First-principles data

At the DFT-r2SCAN level, Be2PtNb2 (P4/mbm, tetragonal) shows an enthalpy of formation of -0.5 eV per atom.
At the DFT-r2SCAN level, AuAgNb (P4/nmm, tetragonal) shows an enthalpy of formation of -0.1 eV per atom.
At the r²SCAN+rVV10 level, MgSb2SiTe6 (P-1, triclinic) (treated as non-magnetic) shows an enthalpy of formation of -0.3 eV per atom.
At the BEEF-vdW level, HfTi2InB (P4/mmm) shows an enthalpy of formation of -0.3 eV per atom.